Crystal & Symmetry & measured & Theory & Remark & Formation enthalpy [eV per atom] \\
\hline
KBrCl2 & P6_3/mmc, no. 194 & - & LDA & - & -1.25 \\
PaAlMg2S6 & R3, no. 146 & - & r2SCAN & - & -1.53 \\
Zn15Ru2La2 & R-3m, no. 166 & - & r2SCAN & - & -0.27 \\
Ir2RhTa & P4/mmm, no. 123 & - & HSE06 & doubtful: it includes the strain energy of another functional's geometry & -0.85 \\
Mn6MgSr8O20 & P1, no. 1 & - & r2SCAN+U & - & -2.59 \\
AgKGeF6 & P312, no. 149 & - & r2SCAN & - & -2.50 \\
Ru7PdGe4 & P-3m1, no. 164 & - & MACE-MPA-0 (machine-learned potential) & - & -0.04 \\
Sc2O3 & Pbcn & Sc2O3 (Ia-3): formation enthalpy -1906.7 kJ/mol (298 K) & LDA & doubtful: it includes the strain energy of another functional's geometry & -4.01 \\
SnFe2Br8 & C2/m, no. 12 & - & r2SCAN+U+rVV10 & - & -0.66 \\
Mg3Cs2F8 & C2/m, no. 12 & - & r2SCAN & - & -3.53 \\
AlLi3S2 & P3m1, no. 156 & - & r2SCAN & - & -1.00 \\
CrB-type CoTh & - & - & r2SCAN & - & -0.17 \\